{"formula": "Sm3CBi", "sg": "Cmcm", "xc": "r2SCAN", "remark": "4f moments left out", "net magnetic moment [μB per formula unit]": 1.18}
{"formula": "WTa4Ge3", "sg": "I4/mcm", "xc": "r2SCAN", "net magnetic moment [μB/formula unit]": 0.00}
{"formula": "CoRuZrHf", "sg": "F-43m", "xc": "LDA", "remark": "another spin order may be lower", "total magnetization [μB per formula unit]": 0.65}
{"formula": "ZrK2Rb2Po4", "sg": "Pnma", "xc": "r2SCAN+rVV10", "total spin moment [μB per formula unit]": 0.00}
{"formula": "orthorhombic FeS2", "xc": "r2SCAN+rVV10", "total spin moment [μB/formula unit]": 0.00}
{"formula": "PtVSSe3", "sg": "P3m1", "xc": "RPBE", "remark": "another spin order may be lower", "net moment [μB/formula unit]": 1.24}
{"formula": "Ta7IrHf4Ba6Tl6O36", "sg": "R-3m", "xc": "r2SCAN", "net magnetic moment [μB/formula unit]": 0.00}
{"formula": "WTiS2Te2", "sg": "P-6m2", "xc": "optB88-vdW", "total magnetic moment [μB per formula unit]": 0.19}
{"formula": "4Ha-TaSe2", "xc": "rev-vdW-DF2", "net magnetic moment [μB per formula unit]": 0.00}
{"formula": "Ni2CoFe", "sg": "Pmm2", "xc": "SCAN", "remark": "another spin order may be lower", "net moment [μB/formula unit]": 5.97}
{"formula": "Ni3Pt", "sg": "Cmmm", "xc": "PW91", "magnetic moment per formula unit [μB]": 2.18}
{"formula": "Mg2Al2Se4S", "sg": "P3m1", "xc": "r2SCAN+rVV10", "total magnetic moment [μB per formula unit]": 0.00}